DFT-r2SCAN gives CrCuS3Sr (Cmcm) (T/K = 300) a median free path (heat carriers) of 19 nm, a median speed (heat carriers) of 2.7 km/s and a median lifetime (heat carriers) of 7.4 ps.
rVV10 predicts that C4H8N2O3 (P2_1) (at a pressure of 2 GPa) (remark: doubtful) has a hole mass (harmonic mean over directions) of 2.392 m_e.
r2SCAN+rVV10 with HSE06 band edges gives P63/m Ba4Ta2O9(10-10) on Pm-3m CsCl(110) a valence offset (film less substrate) of 2.24 eV and a conduction offset (film less substrate) of 1.25 eV.
DFT-r2SCAN predicts that the (101) surface plane of BaCaGdNbO6 (P222) has a surface energy of 1.07 J/m².
r2SCAN+rVV10 predicts that Na4Cr3UO14 (P-1) has a shear modulus of 15 GPa and a Young's modulus of 39 GPa.
r2SCAN+rVV10 gives Im-3m Na(110) on C2/m TaAs2(10-1) a work of separation of 1.24 J/m², a shortest distance across of 2.85 Å and a contact potential of -2.15 eV.
DFT-r2SCAN predicts that In2Sc3Te6 (C2/m) has a shear modulus of 22 GPa and a Young's modulus of 54 GPa.
r2SCAN+U+rVV10 gives Cl6CrCs2Na (P-3m1) an energy above hull of 15 meV/atom and a density of 3.27 g/cm³.
DFT-r2SCAN predicts that Sc-site Y in a sheet of Sc2Se3 (on 1 of 14 sublattice sites) has a lattice constant a of 3.898 Å, a height between the outermost atoms of 6.278 Å, a mean distance from the doped site to its 6 nearest neighbours of 2.845 Å and a change in area per atom of 1.065 %.
DFT-r2SCAN gives In2NOY6 (Fm-3m) a mean Bader basin volume (Y) of 17.7 Å³, a mean Bader basin volume (In) of 42.4 Å³, a mean Bader basin volume (O) of 13.4 Å³ and a mean Bader basin volume (N) of 15.4 Å³.
r2SCAN + SOC gives Be2F8NaRb3 (P-3m1) a r2SCAN gap with the coupling of 7.77 eV.
DFT-HSE06 predicts that CrEuHO5 (P2_1/c) has a calculated least direct gap of 3.17 eV.
r2SCAN+rVV10 gives Cs2MnSnS4 (Fddd) an electrons per atom (filled shells, Sn 5p) of 2.1, an electrons per atom (filled shells, S 3p) of 4.9 and a band centre from the valence band top (filled shells, S 3p) of -2.07 eV.
r2SCAN+rVV10 predicts that BaSrTe4 (P4/nbm) has an elastic constant (C11) of 57.7 GPa, an elastic constant (C12) of 35.8 GPa, an elastic constant (C13) of 19.8 GPa, an elastic constant (C33) of 53.8 GPa, an elastic constant (C44) of 20.8 GPa and an elastic constant (C66) of 37.0 GPa.
DFT-HSE06 predicts that a defect pair of an Al vacancy and Al-site Mg in α-Al2O3 (R-3c) (remark: Mg_Al–v_Al can rearrange into a lower defect) has a net spin moment (charge -2) of 2 μB and a net spin moment (charge -3) of 1 μB.
DFT-r2SCAN gives HNa2O3P (P2_1/c) an elastic constant (C46) of -3.5 GPa.
DFT-r2SCAN gives O3PbTi (C2/c) an elastic constant (C11) of 88.8 GPa, an elastic constant (C12) of 24.1 GPa, an elastic constant (C13) of 20.3 GPa, an elastic constant (C22) of 44.9 GPa, an elastic constant (C23) of 18.1 GPa and an elastic constant (C33) of 164 GPa.
DFT-r2SCAN gives CuLiS3U (Cmcm) a volume of 20.4 Å³ per atom.
r2SCAN+rVV10 with HSE06 band edges predicts that Hf vacancy in 1T-HfS2 (P-3m1) has a transition level above valence band (+2/0) of 0.43 eV, a transition level below conduction band (+2/0) of 1.43 eV, a transition level above valence band (0/-2) of 0.93 eV, a transition level below conduction band (0/-2) of 0.93 eV, a transition level above valence band (-2/-4) of 1.21 eV and a transition level below conduction band (-2/-4) of 0.65 eV.
DFT-r2SCAN predicts that Ca4PbSn (P4/mmm) has an energy above hull of 14 meV/atom, a cohesive energy of 3.13 eV/atom, a density of 3.73 g/cm³ and a formation energy with spin-orbit coupling of -0.737 eV/atom.
TM predicts that Au2Cs4PSb (Amm2) has a formation energy of -0.46 eV per atom.
r2SCAN+D3 predicts that LaTe3 (Cmcm) has a volume of 32.2 Å³ per atom.
r2SCAN, quasi-harmonic to first order predicts that Al2OTi3 (P4_132) has a mean linear thermal expansion at 300 K by r2SCAN of 8.8 10⁻⁶/K, a mean linear thermal expansion from 300 to 1000 K by r2SCAN of 10.1 10⁻⁶/K, a mean Grüneisen parameter at 300 K by r2SCAN of 1.57 and a thermal pressure coefficient at 300 K by r2SCAN of 4.06 MPa/K.
DFT-r2SCAN gives GaSbZr (Fdd2) a mean Bader basin volume (Zr) of 16.0 Å³, a mean Bader basin volume (Ga) of 19.4 Å³ and a mean Bader basin volume (Sb) of 26.3 Å³.
r2SCAN+U gives FeMnO6Y2 (P2_1/c) (remark: without LO-TO splitting) a highest zone-center phonon frequency of 638 cm⁻¹.
DFT-r2SCAN predicts that Fe2Mn3Ni (P3m1) has a formation energy of 0.13 eV per atom.
DFT-r2SCAN gives the (211) surface of Zn2SnS4 (I-4) a surface energy of 0.60 J/m².
DFT-r2SCAN gives Ge2NpO8Rb3 (C2/m) a sizes of spin moments (with spin-orbit coupling, Np) of 1.67 μB and a net spin moment (with spin-orbit coupling) of 1.88 μB per formula unit.
PET-OMAD-S (machine-learned potential) predicts that CaLaSi2 (Cmcm) has a lowest optical phonon at the zone centre (negative if imaginary) of 98.84 cm⁻¹.
DFT-HSE06 gives F5K4Tl (I4) (constrained to the Rb4TlF5 lattice) a calculated smallest direct gap of 5.832 eV.
r2SCAN+rVV10 predicts that tetragonal ZrAl3(001) on top of cubic BeSe(110) (remark: this method failed a lab check: work of separation) has a work of separation of 0.762 J/m².
DFT-r2SCAN gives Sr5Si6 (Cmmm) a resistivity times mean free path along worst axis of 72.6 ×10⁻¹⁶ Ω m².